NiCo<sub>10</sub>Fe (Pmm2) by DFT (PBEsol) (remark: another spin order may be lower) → net moment per formula unit 18.75 μB
Sn<sub>16</sub>In<sub>31</sub>AuS<sub>16</sub> (P1) by r2SCAN+rVV10 → magnetic moment 0.00 μB/formula unit
AlSi<sub>4</sub>C<sub>4</sub>N (Pmn2<sub>1</sub>) by r2SCAN meta-GGA → magnetic moment per formula unit 0.00 μB
ThTe<sub>2</sub>I<sub>2</sub> (C2/m) by r2SCAN+rVV10 → magnetic moment 0.00 μB per formula unit
GaMnCa<sub>2</sub>O<sub>5</sub> (Cc) by PBE+U (remark: another spin order may be lower) → total spin moment 4.00 μB per formula unit
Sc2Ge2O7 (C2/c) by r2SCAN meta-GGA → total magnetic moment per formula unit 0.00 μB
bismuth copper selenium oxide (P4/nmm) by r2SCAN meta-GGA → total spin moment per formula unit 0.00 μB
NiCo<sub>5</sub>Rh<sub>4</sub> (P-6m2) by r2SCAN meta-GGA (remark: another spin order may be lower) → total magnetic moment 12.54 μB/formula unit
Au<sub>6</sub>K<sub>4</sub>S<sub>5</sub> (P-62c) by DFT (PBEsol) → total spin moment 0.00 μB per formula unit
Ni<sub>2</sub>BaB<sub>2</sub>O<sub>7</sub> (Cmcm) by PBE+U → total spin moment per formula unit 0.00 μB
Sn<sub>5</sub>AuGe (Pm) by r2SCAN meta-GGA → total spin moment 0.00 μB per formula unit
TiZrCaN<sub>3</sub> (P3m1) by r2SCAN+rVV10 → net magnetic moment 0.00 μB per formula unit
nickel monosilicide (P6/mmm) by r2SCAN meta-GGA → total magnetic moment per formula unit 0.00 μB
corundum-type Nb<sub>2</sub>Co<sub>4</sub>O<sub>9</sub> by r2SCAN+D3 (remark: D3 may have made this false; in its own antiferromagnetic order) → magnetic moment 0.00 μB per formula unit
PdFeOTe (P4/nmm) by r2SCAN meta-GGA (remark: doubtful: it relaxed to a cell whose proportions differ from the given one's by over 8%; other calculations of this phase find no net moment) → total magnetic moment 4.34 μB/formula unit
SnRu<sub>2</sub>Mn (R-3m) by r2SCAN meta-GGA → total magnetic moment per formula unit 0.00 Bohr magnetons
MnTa<sub>2</sub>Mg (P4/nmm) by r2SCAN meta-GGA (remark: the magnetic order is undecided) → net moment per formula unit 0.26 μB
Mo5WFe2S8 (P1) by HSE06 hybrid DFT (remark: another spin order may be lower) → total spin moment 8.0 μB per formula unit
isoferroplatinum (FePt<sub>3</sub>) by PW91 (remark: not the ground state) → magnetic moment 4.32 μB per formula unit
FeBaLiTe<sub>3</sub> (Cmcm) by r2SCAN meta-GGA → net moment 0.00 μB/formula unit
MnNbB<sub>2</sub> (Pnma) by r2SCAN meta-GGA → magnetic moment 0.00 μB/formula unit
Cr5O12 (Pbcn) by r2SCAN+U → magnetic moment 0.00 μB/formula unit
Mo2PdB3 (Cmcm) by r2SCAN meta-GGA → net moment 0.00 μB/formula unit
monoclinic WMoTi2Pt2S12 (No. 5) by rev-vdW-DF2 (remark: another spin order may be lower) → magnetic moment per formula unit 1.53 μB
ZrKSe<sub>2</sub> (R-3m) by DFT (PBE) → net magnetic moment 0.00 μB per formula unit
Ga<sub>4</sub>Zn<sub>3</sub>Ge<sub>6</sub>N<sub>14</sub> (P3) by r2SCAN meta-GGA → total spin moment 0.00 μB/formula unit
NpLa<sub>3</sub>Rb<sub>3</sub>O<sub>8</sub> (R-3m) by r2SCAN meta-GGA → total magnetic moment per formula unit 3.0 μB
Li2MnCu2O4 (Cmcm) by r2SCAN meta-GGA (remark: another spin order may be lower) → net moment per formula unit 4.99 μB
Sn<sub>2</sub>Co<sub>12</sub>K<sub>3</sub>As<sub>34</sub> (C2/m) by r2SCAN meta-GGA (remark: the magnetic order is undecided) → magnetic moment 0.75 μB per formula unit
PdMg<sub>3</sub> (P6<sub>3</sub>/mmc) by r2SCAN meta-GGA → total magnetic moment 0.00 μB per formula unit
CoPd2O4 (Imma) by r2SCAN+U → magnetic moment 0.00 μB/formula unit
Co<sub>2</sub>TiP<sub>2</sub> (I4/mmm) by optPBE-vdW (remark: another spin order may be lower) → total spin moment 0.99 μB per formula unit